First-principles data

Y2BiO2(101)/Cs2ZrCl6(100) junction by r2SCAN+rVV10 -> shortest film–substrate distance 2.86 Å, interface dipole Δ 0.05 eV
PtSe2(0001)/MgSe(100) junction by r2SCAN+rVV10 -> shortest film–substrate distance 3.16 Å, interface dipole Δ 0.299 eV